Calculated properties

r²SCAN with HSE06 band edges gives an O dopant on a N site (O_N) in tetragonal Mg3 N4 Sr1 Ti1 (I41/a) (Wyckoff site 16f, x = 0.08, y = 0.08, z = 0.94, optimal growth conditions for forming this defect) (remark: further charges may be stable) a formation energy in the +1 charge state with the Fermi level at the valence band maximum of -1.74 eV and a formation energy in the -1 charge state with the Fermi level at the valence band maximum of 4.86 eV.

r²SCAN with HSE06 band edges gives a native Mg interstitial (Mg_i) in tetragonal F1 Mg2 N1 (I41/amd) (in the growth limit that most favours this defect) (remark: further charges may be stable) a formation energy in the +2 charge state with the Fermi level at the valence band maximum of -0.21 eV, a formation energy in the +1 charge state with the Fermi level at the valence band maximum of 3.20 eV and a formation energy in the 0 charge state with the Fermi level at the valence band maximum of 6.43 eV.

r²SCAN with HSE06 band edges gives the Sc vacancy (V_Sc) in double perovskite Ca2ScSbO6 (in the growth limit that most favours this defect) (remark: further charges may be stable) a formation energy in the +1 charge state with the Fermi level at the valence band maximum of 4.25 eV, a formation energy in the 0 charge state with the Fermi level at the valence band maximum of 5.83 eV, a formation energy in the -1 charge state with the Fermi level at the valence band maximum of 7.79 eV, a formation energy in the -2 charge state with the Fermi level at the valence band maximum of 8.54 eV and a formation energy in the -3 charge state with the Fermi level at the valence band maximum of 10.48 eV.

r²SCAN with HSE06 band edges predicts that a F dopant on an O site (F_O) in tetragonal Ba3 O7 Sn2 (I4/mmm) (4e site at (0, 0, 0.31), most favorable growth conditions for the defect) (remark: further charges may be stable) has a formation energy in the +1 charge state with the Fermi level at the valence band maximum of -2.29 eV and a formation energy in the 0 charge state with the Fermi level at the valence band maximum of 1.23 eV.

r²SCAN with HSE06 band edges predicts that a H interstitial (H_i) in tetragonal Ca2 Ge1 Mg2 Si1 (P4mm) (in the growth limit that most favours this defect) has a formation energy in the +1 charge state with the Fermi level at the valence band maximum of 1.03 eV, a formation energy in the 0 charge state with the Fermi level at the valence band maximum of 0.78 eV and a formation energy in the -1 charge state with the Fermi level at the valence band maximum of 0.79 eV.

r²SCAN with HSE06 band edges gives a substitutional As dopant (As_Ge) in 4H-germanium (P63/mmc) (Wyckoff position 4f (1/3, 2/3, 0.16), most favorable growth conditions for the defect) a formation energy in the +1 charge state with the Fermi level at the valence band maximum of 0.29 eV, a formation energy in the 0 charge state with the Fermi level at the valence band maximum of 0.86 eV and a formation energy in the -1 charge state with the Fermi level at the valence band maximum of 2.06 eV.

r²SCAN+rVV10 with HSE06 band edges gives a H interstitial (H_i) in monoclinic Al4 Se7 Sn1 (Pc) (in the growth limit that most favours this defect) a formation energy in the +1 charge state with the Fermi level at the valence band maximum of 0.10 eV and a formation energy in the -1 charge state with the Fermi level at the valence band maximum of 3.34 eV.

r²SCAN with HSE06 band edges gives a Zr dopant on an Y site (Zr_Y) in orthorhombic barium yttrium oxide (Pnma) (4c site (0.08, 0.25, 0.89), most favorable growth conditions for this defect) (remark: further charges may be stable) a formation energy in the +1 charge state with the Fermi level at the valence band maximum of -3.53 eV.

r²SCAN with HSE06 band edges predicts that a Sr-on-Zn antisite defect (Sr_Zn) in monoclinic As2 O8 Sr1 Zn2 (P21/c) (4e site at (0.43, 0.07, 0.72), most favorable growth conditions for the defect) (remark: further charges may be stable) has a formation energy in the +2 charge state with the Fermi level at the valence band maximum of 0.71 eV, a formation energy in the +1 charge state with the Fermi level at the valence band maximum of 0.05 eV and a formation energy in the 0 charge state with the Fermi level at the valence band maximum of 1.20 eV.

r²SCAN with HSE06 band edges gives a H interstitial (H_i) in triclinic aluminum vanadate (P-1) (in the growth limit that most favours this defect) a formation energy in the +1 charge state with the Fermi level at the valence band maximum of -2.18 eV, a formation energy in the 0 charge state with the Fermi level at the valence band maximum of 1.08 eV and a formation energy in the -1 charge state with the Fermi level at the valence band maximum of 6.45 eV.

r²SCAN+rVV10 with HSE06 band edges predicts that a Te-on-Zn antisite defect (Te_Zn) in tetragonal Cd1 Te2 Zn1 (I-42d) (in the growth limit that most favours this defect) has a formation energy in the +2 charge state with the Fermi level at the valence band maximum of 1.04 eV, a formation energy in the +1 charge state with the Fermi level at the valence band maximum of 1.18 eV, a formation energy in the 0 charge state with the Fermi level at the valence band maximum of 1.69 eV, a formation energy in the -1 charge state with the Fermi level at the valence band maximum of 3.02 eV and a formation energy in the -2 charge state with the Fermi level at the valence band maximum of 4.43 eV.

r²SCAN+rVV10 with HSE06 band edges predicts that Cd vacancy in Cd3TeS2 (Fdd2) (site 16b at 0.02 0.08 0.51, in the growth that favours it most) has a formation energy in the +4 charge state with the Fermi level at the valence band maximum of 1.97 eV, a formation energy in the +3 charge state with the Fermi level at the valence band maximum of 1.53 eV, a formation energy in the +2 charge state with the Fermi level at the valence band maximum of 1.36 eV, a formation energy in the +1 charge state with the Fermi level at the valence band maximum of 2.06 eV and a formation energy in the -1 charge state with the Fermi level at the valence band maximum of 2.52 eV.

r²SCAN with HSE06 band edges predicts that interstitial O in Lu2Ti4O11 (C2/c) (in the growth that favours it most) (remark: further charges may be stable) has a formation energy in the +3 charge state with the Fermi level at the valence band maximum of -0.43 eV, a formation energy in the +2 charge state with the Fermi level at the valence band maximum of 0.46 eV, a formation energy in the +1 charge state with the Fermi level at the valence band maximum of 1.33 eV, a formation energy in the 0 charge state with the Fermi level at the valence band maximum of 2.46 eV and a formation energy in the -1 charge state with the Fermi level at the valence band maximum of 5.70 eV.

r²SCAN with HSE06 band edges gives a Co dopant on a Zn site (Co_Zn) in trirutile zinc tantalate (in the growth limit that most favours this defect) (remark: further charges may be stable) a formation energy in the +3 charge state with the Fermi level at the valence band maximum of -3.37 eV, a formation energy in the +2 charge state with the Fermi level at the valence band maximum of -2.68 eV, a formation energy in the +1 charge state with the Fermi level at the valence band maximum of -1.64 eV, a formation energy in the 0 charge state with the Fermi level at the valence band maximum of -0.08 eV and a formation energy in the -1 charge state with the Fermi level at the valence band maximum of 3.72 eV.

r²SCAN with HSE06 band edges gives the P vacancy (V_P) in monoclinic Al2 Ca3 P4 (C2/c) (Wyckoff site 8f, x = 0.16, y = 0.09, z = 0.94, optimal growth conditions for forming this defect) a formation energy in the -3 charge state with the Fermi level at the valence band maximum of 7.81 eV.

r²SCAN with HSE06 band edges predicts that interstitial O in SrCa2O3 (P-3m1) (in the growth that favours it most) has a formation energy in the +1 charge state with the Fermi level at the valence band maximum of 1.55 eV, a formation energy in the 0 charge state with the Fermi level at the valence band maximum of 2.15 eV, a formation energy in the -1 charge state with the Fermi level at the valence band maximum of 5.57 eV and a formation energy in the -2 charge state with the Fermi level at the valence band maximum of 8.40 eV.